Computed values

At the r²SCAN+rVV10 level, K5CaTaP4 (Cc) shows a 3p orbital population per K atom (occupied states) of 6.0, a centroid of the occupied K 3p PDOS (E_VBM = 0) of -14.18 eV, a 5d orbital population per Ta atom (occupied states) of 3.9, a 3p orbital population per P atom (occupied states) of 4.5 and a centroid of the occupied P 3p PDOS (E_VBM = 0) of -1.16 eV. According to DFT-r2SCAN, MnRhGa2 (P4/mmm) has a 4p orbital population per Ga atom (occupied states) of 2.2 and an EF-referenced center of mass of the occupied Ga 4p partial DOS of -4.25 eV. According to r²SCAN+rVV10, Ca3LaY2Te6 (C2/m) has a 5p orbital population per Te atom (occupied states) of 4.9 and an EF-referenced center of mass of the occupied Te 5p partial DOS of -4.16 eV. At the r²SCAN+rVV10 level, TlSrCl3 (Cmcm) shows a 6s orbital population per Tl atom (occupied states) of 2.0, a centroid of the occupied Tl 6s PDOS (E_VBM = 0) of -2.76 eV, a 6p orbital population per Tl atom (occupied states) of 0.8, a 3p orbital population per Cl atom (occupied states) of 5.7 and a centroid of the occupied Cl 3p PDOS (E_VBM = 0) of -1.54 eV. At the DFT-r2SCAN level, ZnZr2Se4 (Fd-3m) shows a 3d orbital population per Zn atom (occupied states) of 10, an EF-referenced center of mass of the occupied Zn 3d partial DOS of -8.33 eV, a 4d orbital population per Zr atom (occupied states) of 2.9, a 4p orbital population per Se atom (occupied states) of 4.7 and an EF-referenced center of mass of the occupied Se 4p partial DOS of -4.24 eV. According to DFT-r2SCAN, Ca3MgO4 (Cmmm) has a 2p orbital population per O atom (occupied states) of 5.4 and a centroid of the occupied O 2p PDOS (E_VBM = 0) of -1.24 eV. At the DFT-r2SCAN level, Y2FeSi4 (Amm2) shows a 4d orbital population per Y atom (occupied states) of 2.3, an EF-referenced center of mass of the occupied Y 4d partial DOS of -2.66 eV, a 3d orbital population per Fe atom (occupied states) of 7.0, an EF-referenced center of mass of the occupied Fe 3d partial DOS of -2.29 eV, a 3p orbital population per Si atom (occupied states) of 2.8 and an EF-referenced center of mass of the occupied Si 3p partial DOS of -3.19 eV. According to DFT-r2SCAN, VPd9Sn2 (P4/mmm) has a 3d orbital population per V atom (occupied states) of 3.6, an EF-referenced center of mass of the occupied V 3d partial DOS of -1.99 eV, a 4d orbital population per Pd atom (occupied states) of 9.3, an EF-referenced center of mass of the occupied Pd 4d partial DOS of -3.00 eV, a 5s orbital population per Sn atom (occupied states) of 1.4 and an EF-referenced center of mass of the occupied Sn 5s partial DOS of -7.78 eV. At the r²SCAN+rVV10 level, BaAg2U2S7 (I4/mmm) shows a 4d orbital population per Ag atom (occupied states) of 9.7, an EF-referenced center of mass of the occupied Ag 4d partial DOS of -4.16 eV, a 5p orbital population per Ba atom (occupied states) of 6.0, an EF-referenced center of mass of the occupied Ba 5p partial DOS of -13.70 eV, a 6d orbital population per U atom (occupied states) of 2.7 and a 5f orbital population per U atom (occupied states) of 2.9. According to r²SCAN+rVV10, TlBaPaS4 (I4mm) has a 6s orbital population per Tl atom (occupied states) of 1.9, a centroid of the occupied Tl 6s PDOS (E_VBM = 0) of -3.87 eV, a 6p orbital population per Tl atom (occupied states) of 0.8, a 5p orbital population per Ba atom (occupied states) of 6.0, a centroid of the occupied Ba 5p PDOS (E_VBM = 0) of -12.51 eV and a 6d orbital population per Pa atom (occupied states) of 2.9. According to DFT-r2SCAN, Eu2AgSi3 (Fddd) has a 5d orbital population per Eu atom (occupied states) of 1.7, an EF-referenced center of mass of the occupied Eu 5d partial DOS of -2.94 eV, a 4f orbital population per Eu atom (occupied states) of 6.8, an EF-referenced center of mass of the occupied Eu 4f partial DOS of -0.29 eV, a 4d orbital population per Ag atom (occupied states) of 9.7 and an EF-referenced center of mass of the occupied Ag 4d partial DOS of -5.71 eV. At the DFT-r2SCAN level, La6SiN4 (Cmcm) shows a 2p orbital population per N atom (occupied states) of 4.0 and an EF-referenced center of mass of the occupied N 2p partial DOS of -2.69 eV.